formula  symmetry  theory  result
barium nitride  R-3c  optB88-vdW  unit cell volume (hexagonal axes, 30 atoms) 833.6 Å³
bowieite (rhodium sesquisulfide)  -  r2SCAN0  unit cell volume 308.8 Å³; number of formula units Z 4
La₂AlGe  C2  HSE06  unit cell volume 224.6 Å³; number of atoms in the cell 8
Y₃Rh₂PdIn₃  P-62m  PBEsol  unit cell volume 186.2 Å³; number of formula units Z 1
Ca₃RuGa₃Ge₂  P-62m  r2SCAN  unit cell volume 179.9 Å³; number of atoms in the cell 9
sodium yttrium sulfide  R-3m  PBEsol  unit cell volume (hexagonal axes, 12 atoms) 265.0 Å³
Ru₂Ni₂Co  Immm  PBEsol  unit cell volume 115.7 Å³; number of atoms in the cell 10
scandia  R-3c  PBEsol  unit cell volume (hexagonal axes) 345.2 Å³; number of atoms in the cell 30
CrSeO₄  C2/c  revPBE  unit cell volume 391.5 Å³; number of atoms in the cell 24
Y₃C₂  R-3m  r2SCAN+D3(BJ)  unit cell volume (hexagonal axes) 316.6 Å³; number of formula units Z 3; volume per atom 21.11 Å³
Fe₂Mo₂O₅F₃  Amm2  r2SCAN+U  unit cell volume (Z = 2) 283.2 Å³
ZnSnAsP  I2₁2₁2₁  r2SCANh  unit cell volume (Z = 4) 380.6 Å³
CsCl-type potassium iodide  -  vdW-DF3-opt2  unit cell volume (Z = 1) 75.18 Å³
Pb₂SrCaTi₄O₁₂  I4/mmm  SevenNet-0 (machine-learned potential)  unit cell volume (40 atoms) 490.3 Å³; volume per atom 12.26 Å³
PtNi3  R-3m  HSE06  unit cell volume (hexagonal axes) 150.8 Å³; number of atoms in the cell 12; volume per atom 12.56 Å³
ZrV₂N₃  P4/nmm  PET-OMat-S (machine-learned potential)  unit cell volume (12 atoms) 121.9 Å³
Mg₂Pd  P-3m1  r2SCAN+rVV10  unit cell volume (Z = 2) 102.9 Å³; volume per atom 17.15 Å³
PuSe₂Cl₄  P-1  r2SCAN+rVV10  unit cell volume (7 atoms) 212.9 Å³; volume per atom 30.42 Å³
C40 chromium disilicide  P6₂22  PET-OMat-S+D3(BJ) (machine-learned potential)  unit cell volume 103.1 Å³; number of atoms in the cell 9
chalcopyrite AgInS2  I-42d  HSE06  unit cell volume (16 atoms) 397.0 Å³
Cd2Mg4S3Se3  P3m1  PET-MAD-S 1.6 (machine-learned potential)  unit cell volume 303.5 Å³; number of atoms in the cell 12
Zr2SiSe  P63/mmc  r2SCAN  unit cell volume 162.3 Å³; number of atoms in the cell 8; volume per atom 20.29 Å³
C₁₈H₁₆Cl₂N₄Pd  P-1  HSE06+D3  unit cell volume (Z = 1) 435.3 Å³
trimanganese silicide  Fm-3m  LDA  unit cell volume 166.6 Å³; number of formula units Z 4
Sc₂O₂Se  P-3m1  PBEsol  unit cell volume 69.99 Å³; number of formula units Z 1; volume per atom 14.00 Å³
Heusler LuPd₂Sn  -  PET-OMAD-S (machine-learned potential)  unit cell volume (Z = 4) 290.3 Å³
NbPd2  I4/mmm  r2SCAN  unit cell volume (Z = 2) 95.41 Å³
MgHfIr₂Sb₂  P-4m2  r2SCAN  unit cell volume 124.4 Å³; number of formula units Z 1
BaLaAs  Fmmm  HSEsol  unit cell volume (Z = 8) 778.4 Å³; volume per atom 32.43 Å³
AgCuF₄  P2₁/c  PET-MAD-S 1.6 (machine-learned potential)  unit cell volume (Z = 2) 155.4 Å³
NaGa(SO₄)₂  C2/m  r2SCAN  unit cell volume 286.1 Å³; number of formula units Z 2; volume per atom 11.92 Å³
In4Al2P3Sb2As  R3  HSE06  unit cell volume (hexagonal axes, Z = 3) 971.0 Å³; volume per atom 26.97 Å³